CoPt (space group C2/m, no. 12) | MEAM (force field) | unit cell volume (Z = 4): 107.9 Å³ | volume per atom: 13.49 Å³
LaNi2PC (space group Cmcm) | optPBE-vdW | unit cell volume (20 atoms): 291.6 Å³
ZrW2 (space group Fd-3m, no. 227) | EAM (force field) | unit cell volume: 444.3 Å³ | number of formula units Z: 8 | volume per atom: 18.51 Å³
CuAu-ordered CuInS2 (space group P-4m2) | r2SCAN meta-GGA | unit cell volume: 84.88 Å³ | number of formula units Z: 1
InGaAsSb (space group Pmm2, no. 25) | DFT-LDA | unit cell volume: 221.7 Å³ | number of atoms in the cell: 8 | volume per atom: 27.71 Å³
TaRuGe (space group P-62m) | DFT (PBE) | unit cell volume: 140.0 Å³ | number of formula units Z: 3 | volume per atom: 15.56 Å³
cotunnite-type calcium difluoride | r2SCAN meta-GGA | unit cell volume (12 atoms): 147.2 Å³ | volume per atom: 12.27 Å³
ScSnCl4F (space group C2, no. 5) | r2SCAN+rVV10 | unit cell volume: 332.5 Å³ | number of formula units Z: 2 | volume per atom: 23.75 Å³
Pt2AuAl (space group P4/mmm) | optB86b-vdW | unit cell volume (4 atoms): 61.59 Å³
In4NP3 (space group P3m1, no. 156) | PET-OMat-S+D3(BJ) (machine-learned potential) | unit cell volume: 183.9 Å³ | number of formula units Z: 1
HfRh (space group Pmma, no. 51) | DFT (PBEsol) | unit cell volume: 67.51 Å³ | number of atoms in the cell: 4 | volume per atom: 16.88 Å³
TaPtAl (space group F-43m, no. 216) | r2SCAN+SOC | unit cell volume: 219.2 Å³ | number of atoms in the cell: 12 | volume per atom: 18.27 Å³